Calculated properties

| formula | space group | case | functional | result |
|---|---|---|---|---|
| Cs2 F6 Ga1 Tl1 | No. 225 | - | DFT (r2SCAN) | computed band gap 5.43 eV |
| Al1 O4 W1 | No. 12 | gap: HSE06, wavelength: 589, thickness: 500 | an independent-particle absorption spectrum with spin-orbit coupling (r²SCAN, with HSE06's shift) | computed height of the onset of absorption above the band gap with spin-orbit coupling 0.07 eV; refractive index at 589 nm with spin-orbit coupling 2.43; birefringence at 589 nm with spin-orbit coupling 0.542 |
| Cl6 Cu1 Se2 | No. 2 | - | r²SCAN+rVV10 | largest atomic moment 0.41 μB; magnetisation 0.00 T; lead of parallel spins over the best other order -11 meV per magnetic atom |
| Cr2 F11 K4 Mg1 | No. 15 | - | r²SCAN+U | largest altermagnetic splitting 0.40 eV; mean altermagnetic splitting 0.145 eV; lead of the best altermagnetic order over the best other 0.9 meV per magnetic atom |